Calculated properties

## Ag (111)/MgWO4 (010) stack
r²SCAN+rVV10 results
remark: this method failed a lab check: a work of adhesion's change between two substrates
reversible work per unit area to separate the interface into two free surfaces: 0.550 J/m²
adhesion work (no more than twice the surface energy of the metal): 0.553 J/m²
contact angle: 124 degrees

## W2B (001) [I4/mcm]/PtSn (10-10) [P6_3/mmc] interface
r²SCAN+rVV10 results
work per unit area to separate the interface into two free surfaces: 3.09 J/m²
minimum interfacial distance: 2.58 Å
work function difference (W2B minus PtSn): 0.677 eV

## C2/m BiSe2(100) on Pmc21 ScAlN2(110) [wurtzite (10-10)]
r²SCAN+rVV10 results
work per unit area to separate the interface into two free surfaces: 1.26 J/m²
minimum interfacial distance: 1.91 Å
interface dipole (ID): 1.86 eV

## Fm-3m K2SiF6(110) on Fd-3m MgAl2O4(110)
r²SCAN+rVV10 results
work per unit area to separate the interface into two free surfaces: 0.701 J/m²
minimum interfacial distance: 1.90 Å
interface dipole (ID): -1.26 eV

## Ti9Se2 (010) [Pbam]/SrSe (100) [Fm-3m] interface
r²SCAN+rVV10 results
remark: this method failed a lab check: work of separation
work per unit area to separate the interface into two free surfaces: 0.812 J/m²

## Fm-3m Au(110) on Fm-3m Cs2PtCl6(110)
r²SCAN+rVV10 results
remark: this method failed a lab check: work of separation
work per unit area to separate the interface into two free surfaces: 0.411 J/m²

## NiSb2 (010) [Pnnm]/Li3Sb (110) [Fm-3m] interface
r²SCAN+rVV10 results
remark: this method failed a lab check: work of separation
work per unit area to separate the interface into two free surfaces: 0.949 J/m²

## Mg (0001) [P6_3/mmc]/V2Se9 (110) [C2/c] interface
r²SCAN+rVV10 results
remark: this method failed a lab check: work of separation
work per unit area to separate the interface into two free surfaces: 1.41 J/m²

## In (101) [I4/mmm]/RbYS2 (10-14) [R-3m] interface
r²SCAN+rVV10 results
remark: this method failed a lab check: work of separation
work per unit area to separate the interface into two free surfaces: 0.523 J/m²

## Li (110)/C-terminated W2C (110) stack
r²SCAN+rVV10 results
reversible work per unit area to separate the interface into two free surfaces: 2.55 J/m²
adhesion work (no more than twice the surface energy of the metal): 1.10 J/m²
contact angle: 0 degrees
equilibrium interfacial distance d0: 1.46 Å

## ZrSe2 (0001) [P-3m1]/CuGaS2 (101) [I-42d] interface
r²SCAN+rVV10 results
work per unit area to separate the interface into two free surfaces: 0.276 J/m²
minimum interfacial distance: 2.45 Å
interface dipole (ID): 0.162 eV

## Co2Si (100) [Pnma]/TeO3 (01-12) [R-3c] interface
r²SCAN+rVV10 results
remark: this method failed a lab check: work of separation
work per unit area to separate the interface into two free surfaces: 4.48 J/m²

## Nb5N6 (0001) [P6_3/mcm]/SrSe (100) [Fm-3m] interface
r²SCAN+rVV10 results
remark: this method failed a lab check: work of separation
work per unit area to separate the interface into two free surfaces: 1.06 J/m²

## TmAu (100) [Pm-3m]/NiCl2 (0001) [R-3m] interface
r²SCAN+rVV10 results
remark: this method failed a lab check: work of separation
work per unit area to separate the interface into two free surfaces: 1.60 J/m²

## ZrGe2 (010) [Cmcm]/ZnSe (110) [F-43m] interface
r²SCAN+rVV10 results
remark: this method failed a lab check: work of separation
work per unit area to separate the interface into two free surfaces: 1.30 J/m²

## Nb4N5 (001) [I4/m]/GeTe (100) [Fm-3m] interface
r²SCAN+rVV10 results
remark: this method failed a lab check: work of separation
work per unit area to separate the interface into two free surfaces: 1.01 J/m²